Simulation summary

Within PBEsol, Li2Cu5S5 in P3m1 is found to have a unit cell volume (24 atoms) of 365.5 Å³.
TaNbW12 in Cmmm was studied in GFN1-xTB (tight binding), where its unit cell volume equals 473.1 Å³ and its number of formula units Z equals 2.